First-principles data

At the DFT-r2SCAN level, YSc3S6 [#11] (T = 300 K) shows a lattice thermal conductivity along the a axis within a single 100 nm grain of 1.5 W m⁻¹ K⁻¹, a grain-interior phonon thermal conductivity parallel to b at 100 nm grain size of 3.7 W m⁻¹ K⁻¹ and a lattice thermal conductivity along the c axis within a single 100 nm grain of 2.1 W m⁻¹ K⁻¹.
At the r²SCAN+rVV10 level, C10H6O2N2F6 [#2] shows a mean atoms-in-molecules (AIM) charge on C of 0.77 e, a mean atoms-in-molecules (AIM) charge on H of 0.24 e, a mean atoms-in-molecules (AIM) charge on O of -1.22 e, a mean atoms-in-molecules (AIM) charge on N of -1.34 e and a mean atoms-in-molecules (AIM) charge on F of -0.67 e.
According to DFT-r2SCAN, KCuF5 [#71] has a separation of the two highest valence bands in the VBM spin channel of 0.19 eV.
According to r²SCAN+rVV10, C8H14F3PS [#2] has an electron density-of-states effective mass of 12 m0, a CB effective density of states at room temperature of 1e+21 cm⁻³, a ΔE to next CB of 0.00 eV, a m_h* of 8.7 m0, an effective hole mass for density of states calculations of 8.2 m0 and an effective density of states for holes at room temperature of 5.9e+20 cm⁻³.
According to DFT (LDA), SnGe3 [#115] has an average volume per atom of 25.4 A^3/atom.
At the PET-MAD-S 1.6 (machine-learned potential) level, La2In3Ge [Pmm2] shows a lowest zone-center optical phonon frequency (negative if imaginary) of -33.65 cm-1.
At the r²SCAN+U shifted to the HSE06 gap level, Ag2Ni2TeO6 [#12] shows a computed energy difference ΔE (absorption onset minus band gap) of 1.02 eV, an E_onset (direct absorption, α = 10/μm) of 4.18 eV, an α at 589 nm (direct transitions only) of 0.00 per μm and a theoretical maximum power conversion efficiency of a 0.5 μm thick solar cell from direct absorption of 4.8 %.
At the DFT-r2SCAN level, LiAu6In [#187] shows a R(450 nm) of 54 %, a R(550 nm) of 76 %, a R(633 nm) of 82 % and a R(650 nm) of 83 %.
At the DFT-r2SCAN level, CeMnIrSi2 [I-4m2] shows a formation energy per atom of -0.91 eV per atom.
According to r²SCAN+rVV10, Rb3SrMg2Cl9 [P-3m1] has a minimum Mg–Cl interatomic distance of 2.46 angstrom, a minimum Sr–Cl interatomic distance of 2.78 angstrom and a minimum Rb–Cl interatomic distance of 3.55 angstrom.
According to HSE06 with spin-orbit coupling where it matters, over all directions, MgBeSn2P4 [I-4] has an electron band mass of 0.30 m0.
At the DFT-r2SCAN level, La6PtIn2 [#189] shows a minimum La–Pt interatomic distance of 2.98 angstrom and a minimum La–In interatomic distance of 3.44 angstrom.